Crystal & Symmetry & Theory & Result \\
\hline
Ce1 Cs2 S6 Y2 & #12 & r2SCAN+rVV10 & energy above hull 17 meV/atom; cohesive energy 5.14 eV/atom; density 3.75 g/cm³ \\
C2/c Ta2O5(110) on Pnma Na2S5(001) & - & r2SCAN+rVV10 with HSE06 band edges & valence offset (film less substrate) -1.63 eV; conduction offset (film less substrate) 0.28 eV \\
Al1 P1 Si1 & #160 & r²SCAN & band gap's slope at 300 K (by thermal expansion) 0.01 meV/K; band gap's zero point shift (by thermal expansion) 5 meV; band gap's shift at 300 K (by thermal expansion) 6 meV \\
ZrRhPdPt & Pmmm & r²SCAN & electrons per atom (filled shells, Zr 4d) 2.9; band centre from the Fermi level (filled shells, Zr 4d) -3.13 eV; electrons per atom (filled shells, Rh 4d) 8.3; band centre from the Fermi level (filled shells, Rh 4d) -2.31 eV; electrons per atom (filled shells, Pd 4d) 9.2; band centre from the Fermi level (filled shells, Pd 4d) -3.31 eV \\